First-principles data

bcc Li (100)/orthorhombic Cr<sub>3</sub>C<sub>2</sub> (001) interface by r2SCAN+rVV10 -> work of separation per unit area 2.17 J m⁻², d<sub>min</sub> (film–substrate) 2.03 angstrom, contact potential difference Φ(Li) − Φ(Cr<sub>3</sub>C<sub>2</sub>) -1.20 eV
Al-terminated Ti<sub>3</sub>AlC<sub>2</sub> (0001) (312 MAX type) with an In (101) overlayer by r2SCAN+rVV10 -> interface separation energy 1.56 J m⁻², work of adhesion (limited to the metal's work of cohesion) 1.03 J m⁻², Young contact angle θ<sub>Y</sub> 0 deg, vertical distance across the interface 2.56 angstrom
chalcopyrite CuBS<sub>2</sub> (110)/rhombohedral ZnCO<sub>3</sub> (10-14) interface by r2SCAN+rVV10 -> work of separation per unit area 0.666 J m⁻², d<sub>min</sub> (film–substrate) 1.44 angstrom, interface dipole (ID) 0.123 eV
orthorhombic InGaN<sub>2</sub> (100) [wurtzite (11-20)]/tetragonal Cu<sub>2</sub>ZnGeSe<sub>4</sub> (001) interface by r2SCAN+rVV10 -> work of separation per unit area 1.30 J m⁻², d<sub>min</sub> (film–substrate) 1.91 angstrom, interface dipole (ID) 0.136 eV
cubic MgSe (100)/chalcopyrite CaGeN<sub>2</sub> (001) interface by r2SCAN+rVV10 -> work of separation per unit area 1.23 J m⁻², d<sub>min</sub> (film–substrate) 2.02 angstrom, interface dipole (ID) 0.33 eV
α-Pt<sub>2</sub>Si (101)/scheelite-type HfGeO<sub>4</sub> (001) interface by r2SCAN+rVV10 (remark: this method failed a lab check: work of separation) -> work of separation per unit area 0.63 J m⁻²
cubic Fe (100)/hexagonal Si<sub>3</sub>N<sub>4</sub> (10-10) interface by r2SCAN+rVV10 (remark: this method failed a lab check: work of separation) -> work of separation per unit area 2.81 J m⁻²
fcc Pt (100)/β-Mo<sub>2</sub>N (001) interface by r2SCAN+rVV10 -> work of separation per unit area 4.31 J m⁻², d<sub>min</sub> (film–substrate) 2.41 angstrom, contact potential difference Φ(Pt) − Φ(Mo<sub>2</sub>N) 2.08 eV
Ti<sub>2</sub>N (101) (anti-rutile type) with a Sc (0001) overlayer by r2SCAN+rVV10 -> interface separation energy 3.22 J m⁻², work of adhesion (limited to the metal's work of cohesion) 3.00 J m⁻², Young contact angle θ<sub>Y</sub> 0 deg, vertical distance across the interface 1.69 angstrom
P63/mmc WSe2(0001) on F-43m BAs(111)B by r2SCAN+rVV10 -> work of separation per unit area 0.289 J m⁻², d<sub>min</sub> (film–substrate) 3.45 angstrom
LiTaO<sub>3</sub> (10−10) (lithium niobate type) with an Au (001) overlayer by r2SCAN+rVV10 (remark: this method failed a lab check: a work of adhesion's change between two substrates) -> interface separation energy 0.64 J m⁻², work of adhesion (limited to the metal's work of cohesion) 0.64 J m⁻², Young contact angle θ<sub>Y</sub> 123 deg
fluorite-type PrH<sub>2</sub> (111)/cubic AgCl (111) interface by r2SCAN+rVV10 (remark: this method failed a lab check: work of separation) -> work of separation per unit area 1.07 J m⁻²
orthorhombic Ca<sub>3</sub>SiO (100)/cubic BeS (110) interface by r2SCAN+rVV10 -> work of separation per unit area 0.56 J m⁻², d<sub>min</sub> (film–substrate) 2.78 angstrom, interface dipole (ID) -1.44 eV
YPO<sub>4</sub> (100) (zircon type) with a Sn (100) overlayer by r2SCAN+rVV10 (remark: this method failed a lab check: a work of adhesion's change between two substrates) -> interface separation energy 0.50 J m⁻², work of adhesion (limited to the metal's work of cohesion) 0.50 J m⁻², Young contact angle θ<sub>Y</sub> 99 deg
fcc Pd (111)/hexagonal Sr (0001) interface by r2SCAN+rVV10 -> work of separation per unit area 2.97 J m⁻², d<sub>min</sub> (film–substrate) 2.61 angstrom, contact potential difference Φ(Pd) − Φ(Sr) 2.47 eV
tetragonal KInTe<sub>2</sub> (110)/monoclinic LuTaO<sub>4</sub> (11-1) interface by r2SCAN+rVV10 -> work of separation per unit area 0.38 J m⁻², d<sub>min</sub> (film–substrate) 2.76 angstrom, interface dipole (ID) -0.68 eV
cubic LaMg<sub>2</sub> (100)/hexagonal SrCuAs (10-10) interface by r2SCAN+rVV10 (remark: this method failed a lab check: work of separation) -> work of separation per unit area 1.55 J m⁻²
P-6m2 WN(10-10) on P-6m2 TaN(10-10), fit 2 by r2SCAN+rVV10 -> work of separation per unit area 3.56 J m⁻², d<sub>min</sub> (film–substrate) 2.14 angstrom, contact potential difference Φ(WN) − Φ(TaN) -0.455 eV
cubic HfN (100)/hexagonal Nd (0001) interface by r2SCAN+rVV10 -> work of separation per unit area 2.22 J m⁻², d<sub>min</sub> (film–substrate) 2.67 angstrom, contact potential difference Φ(HfN) − Φ(Nd) -1.14 eV
monoclinic Cu<sub>2</sub>GeS<sub>3</sub> (010)/cubic InAs (110) interface by r2SCAN+rVV10 -> work of separation per unit area 0.63 J m⁻², d<sub>min</sub> (film–substrate) 2.30 angstrom, interface dipole (ID) 0.88 eV
tetragonal RbAlF<sub>4</sub> (001)/hexagonal MgTe (10-10) interface by r2SCAN+rVV10 -> work of separation per unit area 0.09 J m⁻², d<sub>min</sub> (film–substrate) 3.86 angstrom, interface dipole (ID) -0.04 eV
orthorhombic ZrPtGe (100)/cubic CaO (100) interface by r2SCAN+rVV10 (remark: this method failed a lab check: work of separation) -> work of separation per unit area 1.60 J m⁻²
zinc-blende BeTe (110)/hexagonal BN (0001) interface by r2SCAN+rVV10 -> work of separation per unit area 0.235 J m⁻², d<sub>min</sub> (film–substrate) 3.54 angstrom, interface dipole (ID) 0.167 eV
orthorhombic Ca<sub>3</sub>VN<sub>3</sub> (010)/orthorhombic RuP<sub>2</sub> (010) interface by r2SCAN+rVV10 -> work of separation per unit area 1.00 J m⁻², d<sub>min</sub> (film–substrate) 2.85 angstrom, interface dipole (ID) -2.63 eV